Simulation summary

PBE+D3(BJ) predicts that monoclinic TiTaS2Te2 (space group C2/m, no. 12) has a unit cell volume of 268.5 Å³ and a number of formula units Z of 2.